Computed values

| crystal | space group | method | result |
|---|---|---|---|
| Sc2AsPO8 | I-4m2 | r2SCAN | conventional cell volume 266.2 Å³; number of atoms in the cell 24 |
| Ag₅PS₄Cl₂ | Amm2 | PET-OMAD-S (machine-learned potential) | cell volume V (24 atoms) 493.2 Å³ |
| Ge₃As₄ | P-43m | PBE | volume of the unit cell (7 atoms) 169.1 Å³ |
| HfCrAl₄ | Pmma | PBEsol | cell volume (Z = 2) 195.0 Å³ |
| LaPb₂TaO₆ | Fm-3m | SevenNet-0 (machine-learned potential) | cell volume (40 atoms) 658.0 Å³ |
| Ba2Ge | Pnma | PET-OMAD-S (machine-learned potential) | cell volume (12 atoms) 441.4 Å³ |
| Ta₂WMo₈ | C2/m | MACE-MPA-0 (machine-learned potential) | cell volume 356.2 Å³; number of atoms in the cell 22 |
| Ba₂ZnP₂ | Ibam | r2SCAN+rVV10 | volume of the conventional unit cell (20 atoms) 564.4 Å³ |
| C₁₂H₁₉BiN₂O₄S | Pc | r2SCAN+rVV10 | unit-cell volume (78 atoms) 793.3 Å³ |
| CaAuZn₂Sn | I4mm | PET-MAD-S 1.6 (machine-learned potential) | unit-cell volume (Z = 2) 213.6 Å³; volume per atom 21.36 Å³ |
| ZrTiPd | P4/mmm | r2SCAN-L | cell volume (6 atoms) 109.0 Å³ |
| A15 V3Si | Pm-3n | AM05 | conventional cell volume (8 atoms) 100.4 Å³; volume per atom 12.55 Å³ |
| V₉W₄ | R-3m | r2SCAN | unit cell volume (hexagonal axes, 39 atoms) 551.5 Å³ |
| NbMnPt₂ | P4/mmm | r2SCAN | cell volume 60.88 Å³; number of atoms in the cell 4; volume per atom 15.22 Å³ |
| Pt2NiPdGe2Si2 | Pm | PBEsol | cell volume (Z = 1) 118.0 Å³ |
| Mn₂O(PO₄) | Pnnm | r2SCAN+U | unit cell volume 419.8 Å³; number of atoms in the cell 32; volume per atom 13.12 Å³ |
| SrNiZnAl₂ | I4mm | HISS | unit cell volume 194.5 Å³; number of formula units Z 2 |
| Ba2PN3 | P-1 | PBEsol | unit cell volume 201.0 Å³; number of formula units Z 2 |
| Ge₄Si₃C | P3m1 | LDA | cell volume V 146.2 Å³; number of atoms in the cell 8 |
| Pb₄S₂SeTe | C2/m | LDA | unit cell volume 430.3 Å³; number of formula units Z 2; volume per atom 26.90 Å³ |
| Ta₂Sn₃Se₁₀ | P-3m1 | r2SCAN+D3(BJ) | unit-cell volume 368.3 Å³; number of formula units Z 1 |
| YPt₅Al₂ | I4/mmm | r2SCAN | unit-cell volume 252.6 Å³; number of atoms in the cell 16 |
| Hf4S7Se | P3m1 | SevenNet-l3i5+D3(BJ) (machine-learned potential) | unit cell volume 266.4 Å³; number of atoms in the cell 12 |
| InAlO₃ | Pm-3m | PBEsol | cell volume V 49.72 Å³; number of formula units Z 1 |
| Na₃SbS₂Se₂ | Fmm2 | r2SCAN | volume of the unit cell (32 atoms) 802.5 Å³ |
| Mn₁₀FeNiCo₈ | I4/mmm | PBEsol | cell volume V (Z = 2) 445.3 Å³ |
| PbSnO2 | R3m | PET-MAD-S 1.6 (machine-learned potential) | volume of the unit cell (hexagonal axes) 222.4 Å³; number of atoms in the cell 12; volume per atom 18.53 Å³ |
| TiNiCuAl | P4mm | PBE | unit cell volume (Z = 1) 53.65 Å³ |
| silver nickel oxide | Cmcm | PBE | unit cell volume 186.7 Å³; number of atoms in the cell 16 |
| Mg₃HfCo₈ | P3m1 | PBEsol | cell volume V (Z = 1) 152.4 Å³ |
| Cu₂OSe | Cc | r2SCAN | unit cell volume (16 atoms) 238.9 Å³; volume per atom 14.93 Å³ |
| FeCu3Al4 | P4/mmm | r2SCAN | cell volume V 100.7 Å³; number of formula units Z 1 |